monoclinic Th2C2S (C2/c) was studied in r²SCAN, where its unit cell volume (Z = 4) equals 382.2 Å³ and its volume per atom equals 19.11 Å³.

Within GGA-PBEsol, tetragonal Al2ZnCuDy (I4mm) is found to have a unit cell volume (Z = 2) of 172.5 Å³.

orthorhombic PdSr3Ba (Cmc21) was studied in GGA-PBEsol, where its unit cell volume (Z = 4) equals 904.9 Å³.

Within r²SCAN, orthorhombic CoMoGe (Pnma) is found to have a unit cell volume of 158.4 Å³, a number of atoms in the cell of 12 and a volume per atom of 13.20 Å³.

Within r²SCAN, trigonal ThNiS2 (P3m1) is found to have a volume of the unit cell of 82.12 Å³ and a number of formula units Z of 1.

monoclinic AlGaLi2O4 (C2/m) was studied in GGA-PBEsol, where its conventional cell volume equals 134.7 Å³ and its number of formula units Z equals 2.

hexagonal ReTiSi (P-62m) was studied in DFT-LDA, where its cell volume V (Z = 3) equals 125.2 Å³.

Within GGA-PBE, cubic Co6La6As17 (I-43m) is found to have a unit cell volume (Z = 2) of 1208 Å³ and a volume per atom of 20.82 Å³.

trigonal AlGaCr2V2 (P3m1) was studied in r²SCAN, where its unit cell volume equals 84.90 Å³, its number of formula units Z equals 1 and its volume per atom equals 14.15 Å³.

LiCaP (Pnma) was studied in HSE, where its volume of the conventional unit cell (Z = 4) equals 227.5 Å³.

BaTaNbO6 (Pmc21) was studied in r²SCAN, where its conventional cell volume (18 atoms) equals 249.7 Å³.

orthorhombic PtPd2B (Pnma) was studied in r²SCAN, where its volume of the unit cell equals 219.2 Å³ and its number of atoms in the cell equals 16.

Within AM05, cubic BiFeBa2O6 (Fm-3m) (remark: not the ground state) is found to have a cell volume (Z = 4) of 564.6 Å³.

Within PET-OMat-S+D3(BJ) (machine-learned potential), Ba2Zn2Se3S (C2/m) is found to have a unit cell volume (32 atoms) of 1088 Å³.

Within r2SCAN+D3(BJ), orthorhombic ReNbZr2S8 (Imm2) is found to have a unit cell volume (Z = 2) of 486.2 Å³ and a volume per atom of 20.26 Å³.

Within r2SCAN+rVV10, hexagonal MgSc2O (P63/mmc) is found to have a unit cell volume of 138.1 Å³, a number of formula units Z of 2 and a volume per atom of 17.26 Å³.